{"compound": "V3Al", "space_group": "P4/mmm", "method": "PET-OMat-S (machine-learned potential)", "conventional cell volume [Å³]": 55.84, "number of atoms in the cell": 4}
{"compound": "CaRbF3", "space_group": "Pm-3m", "method": "PET-MAD-S 1.6+D3(BJ) (machine-learned potential)", "volume of the conventional unit cell (Z = 1) [Å³]": 86.97}
{"compound": "Fe2Co3Ni3", "space_group": "P-1", "method": "PBEsol", "conventional cell volume (8 atoms) [Å³]": 84.64}
{"compound": "La3MgO", "space_group": "Pm-3m", "method": "r2SCAN", "volume of the unit cell [Å³]": 134.4, "number of formula units Z": 1, "volume per atom [Å³]": 26.88}
{"compound": "V2Cu5Pd", "space_group": "P-4m2", "method": "LDA", "unit cell volume (Z = 1) [Å³]": 94.56}
{"compound": "BaGaAlS4", "space_group": "P4/nbm", "method": "PBEsol", "conventional cell volume [Å³]": 348.3, "number of atoms in the cell": 14}
{"compound": "CuHg2AlSe4", "space_group": "I-4", "method": "r2SCAN", "cell volume (Z = 2) [Å³]": 404.3}
{"compound": "NbRu2Li", "space_group": "Fm-3m", "method": "r2SCAN", "unit-cell volume [Å³]": 224.7, "number of formula units Z": 4, "volume per atom [Å³]": 14.04}
{"compound": "Ba2CoGe2O7", "space_group": "P-421m", "method": "PBE+U", "cell volume V [Å³]": 402.5, "number of atoms in the cell": 24, "volume per atom [Å³]": 16.77}
{"compound": "O2IF", "space_group": "Cc", "method": "r2SCAN+D3(BJ)", "remark": "doubtful: two programs disagree under rev-vdW-DF2", "unit cell volume [Å³]": 244.8, "number of formula units Z": 4}
{"compound": "Si3O6At", "space_group": "C2/m", "method": "r2SCAN+rVV10", "unit cell volume (40 atoms) [Å³]": 666.0, "volume per atom [Å³]": 16.65}
{"compound": "InI", "space_group": "Cmcm", "method": "PBEsol", "unit cell volume (8 atoms) [Å³]": 277.0}
{"compound": "LiLa2NbO6", "space_group": "R3", "method": "BEEF-vdW", "conventional cell volume (hexagonal axes, Z = 3) [Å³]": 389.7}
{"compound": "Rb4IBr2Cl", "space_group": "Imma", "method": "r2SCAN+rVV10", "volume of the conventional unit cell [Å³]": 1315, "number of atoms in the cell": 32}
{"compound": "ScPtGaAl", "space_group": "Cmc2_1", "method": "r2SCAN+SOC", "unit cell volume [Å³]": 272.1, "number of atoms in the cell": 16}
{"compound": "HfZrTi2Si4", "space_group": "Pm", "method": "PBEsol", "unit cell volume [Å³]": 126.1, "number of formula units Z": 1, "volume per atom [Å³]": 15.76}
{"compound": "ordered Sn0.5Ge3.5C", "space_group": "I-4m2", "method": "PBEsol", "unit cell volume [Å³]": 379.6, "number of atoms in the cell": 20}
{"compound": "K2CaCdBiSb", "space_group": "I2_12_12_1", "method": "optB88-vdW", "volume of the conventional unit cell [Å³]": 867.2, "number of formula units Z": 4}
{"compound": "Rb3Sb2Br9", "space_group": "P-3m1", "method": "rev-vdW-DF2", "unit cell volume (Z = 1) [Å³]": 503.7}
{"compound": "Lu4PdGe8", "space_group": "Pmm2", "method": "PBEsol", "volume of the unit cell [Å³]": 247.5, "number of formula units Z": 1}
{"compound": "Ta5Pd", "space_group": "P4/mmm", "method": "r2SCAN", "cell volume V [Å³]": 105.0, "number of atoms in the cell": 6}
{"compound": "Gd2Eu3Al5", "space_group": "Pmmn", "method": "PBE+U", "volume of the conventional unit cell [Å³]": 531.6, "number of atoms in the cell": 20, "volume per atom [Å³]": 26.58}
{"compound": "VCl3·6H2O", "space_group": "P2_1/c", "method": "r2SCAN+U+rVV10", "cell volume (Z = 2) [Å³]": 459.8}
{"compound": "Sr2CuAsS", "space_group": "P6_3/mmc", "method": "HSE06", "unit cell volume (10 atoms) [Å³]": 245.3}